Formula & Symmetry & Method & Result \\
\hline
Rb$_3$HgI$_5$ & I4/mcm & HSEsol & volume of the conventional unit cell (Z = 4) 1565 Å³ \\
TlAl$_4$As$_3$S$_2$ & P$\bar{4}$m2 & r2SCAN+rVV10 & volume of the conventional unit cell 458.6 Å³; number of formula units Z 2; volume per atom 22.93 Å³ \\
ZrPtSi & Pnma & r2SCAN & volume of the conventional unit cell 196.3 Å³; number of formula units Z 4 \\
Pb3Hg2ZnS6 & P3m1 & r2SCAN & volume of the conventional unit cell 346.8 Å³; number of atoms in the cell 12 \\
BaAgBi & P6$_3$/mmc & PBE+rVV10L & volume of the conventional unit cell 198.8 Å³; number of formula units Z 2; volume per atom 33.13 Å³ \\
Rb$_3$FeO$_3$ & C2/m & r2SCAN & volume of the conventional unit cell 560.6 Å³; number of formula units Z 4; volume per atom 20.02 Å³ \\
tetragonal AgGaS$_2$ & - & PBEsol & volume of the conventional unit cell 334.8 Å³; number of atoms in the cell 16; volume per atom 20.92 Å³ \\
AgIn$_2$SbTe$_2$ & Cm & r2SCAN & volume of the conventional unit cell 415.4 Å³; number of formula units Z 2 \\
LiBaScTeO$_6$ & F$\bar{4}$3m & r2SCAN & volume of the conventional unit cell (Z = 4) 481.8 Å³; volume per atom 12.04 Å³ \\
Rb$_2$MgTiO$_4$ & Cc & r2SCAN & volume of the conventional unit cell 555.2 Å³; number of formula units Z 4 \\
K2HSI & P21/m & r2SCAN+D3(BJ)-ATM & volume of the conventional unit cell 307.8 Å³; number of formula units Z 2 \\
Cs$_2$MoSe$_4$ & Pnma & r2SCAN+rVV10 & volume of the conventional unit cell 1003 Å³; number of atoms in the cell 28 \\